| Compound | Symmetry | Functional | Result |
|---|---|---|---|
| Ti2TaCu3 | P3m1 | EAM (force field) | volume of the conventional unit cell 90.82 Å³; number of formula units Z 1; volume per atom 15.14 Å³ |
| SnC2N2S2 | P-1 | r²SCAN+rVV10 | volume of the conventional unit cell (Z = 2) 272.8 Å³ |
| rock-salt zirconium mononitride | - | DFT (PBE) | volume of the conventional unit cell (Z = 4) 97.04 Å³; volume per atom 12.13 Å³ |
| cubic NiIn2 | Fm-3m | MACE-MPA-0 (machine-learned potential) | volume of the conventional unit cell 243.5 Å³; number of formula units Z 4 |
| Ti3Mo2 | R-3m | DFT (PBEsol) | volume of the conventional unit cell (hexagonal axes) 235.7 Å³; number of formula units Z 3 |
| S-phase MgCuAl2 | - | PET-MAD-S 1.6 (machine-learned potential) | volume of the conventional unit cell 258.9 Å³; number of formula units Z 4 |
| monoclinic Ba7CuAu4 | Cm | DFT (r2SCAN) | volume of the conventional unit cell 970.1 Å³; number of formula units Z 2 |
| Pb2ScNbO6 | P4/mmm | DFT-LDA | volume of the conventional unit cell (Z = 1) 130.7 Å³; volume per atom 13.07 Å³ |